Simulation summary

HfZrN2 (P3m1) | PET-OMat-S (machine-learned potential) | volume of the conventional unit cell: 142.8 Å³ | number of atoms in the cell: 12 | volume per atom: 11.90 Å³